Computed values

Be4Zn4S5Se3 (P3m1) by r2SCAN meta-GGA => unit-cell volume 289.2 Å³, number of formula units Z 1
HfZn₃ (Pm3̄m) by DFT-LDA => unit-cell volume (Z = 1) 60.40 Å³
hafnium indium carbide MAX phase by HSE06 hybrid DFT => unit cell volume (Z = 2) 141.2 Å³
BaCu₂ (P6/mmm) by r2SCAN+SOC => unit cell volume (Z = 1) 73.66 Å³
TiC (titanium monocarbide) (P6̄m2) by DFT (PBEsol) => unit cell volume (Z = 1) 21.04 Å³
LiIrAl2 (Fm-3m) by PET-OMat-S (machine-learned potential) => unit cell volume 220.0 Å³, number of atoms in the cell 16
rock-salt zirconium monoxide by HSE06 hybrid DFT => conventional cell volume 93.92 Å³, number of atoms in the cell 8
ZnInNS (R3m) by r2SCAN+rVV10 => unit cell volume (hexagonal axes) 206.9 Å³, number of atoms in the cell 12
Ti₄FeNi (Cmmm) by PET-OMat-S (machine-learned potential) => cell volume V 172.5 Å³, number of formula units Z 2
CoNiTe₂ (P3̄m1) by DFT (PBE) => unit-cell volume (4 atoms) 72.27 Å³, volume per atom 18.07 Å³
FeNi (Pmma) by r2SCAN meta-GGA => volume of the unit cell (Z = 2) 45.04 Å³
Sc₃Al₃C₂O₅ (P6₃/mmc) by r2SCAN+rVV10 => unit cell volume 287.6 Å³, number of formula units Z 2
NiZnP₂ (Cmcm) by r2SCAN meta-GGA => volume of the conventional unit cell (16 atoms) 266.4 Å³
Ni₉AuSb₂ (P4/mmm) by r2SCAN meta-GGA => cell volume 149.8 Å³, number of atoms in the cell 12
V₂ZrTaW₄Si₄ (Amm2) by DFT (PBEsol) => volume of the conventional unit cell 351.8 Å³, number of atoms in the cell 24
ZrIr₂Pd (P4/mmm) by r2SCAN+rVV10 => unit-cell volume (4 atoms) 61.80 Å³
Cr₂SiO₅ (I4₁/amd) by r2SCAN meta-GGA => volume of the unit cell (Z = 4) 345.0 Å³
AgSnSe₂ (silver tin diselenide) (R3̄m) by r2SCAN+rVV10 => cell volume (hexagonal axes, Z = 3) 271.9 Å³
HfSc3Ga2Al2 (C2/m) by MACE-MPA-0 (machine-learned potential) => unit cell volume 301.5 Å³, number of atoms in the cell 16
Sn₃PbSi₂ (Imm2) by r2SCAN+rVV10 => conventional cell volume (Z = 2) 363.2 Å³
NiPSe₃ (nickel phosphorus triselenide) (C2/m) by r2SCAN+rVV10 => unit-cell volume (20 atoms) 429.6 Å³
UCu₄Al₈ (I4/mmm) by r2SCAN meta-GGA (remark: doubtful: the cell isn't fully relaxed) => unit cell volume (26 atoms) 390.2 Å³, volume per atom 15.01 Å³
Na₄Br₃Cl (Pm3̄m) by optB88-vdW => conventional cell volume 205.4 Å³, number of formula units Z 1, volume per atom 25.67 Å³
Sc6NiBi2 (P-62m) by r2SCAN meta-GGA => unit cell volume 205.8 Å³, number of atoms in the cell 9